| Formula | Case | Functional | DMFT long-time local moment along one axis in the paramagnetic state, maximum over sites [μB] | Largest instantaneous local magnetic moment along one axis from DMFT [μB] |
|---|---|---|---|---|
| Ruddlesden–Popper F2Fe2O5Sr3 | double counting: following, kelvin: 600 | PBEsol+DMFT at 600 K, paramagnetic | 4.6 | 4.67 |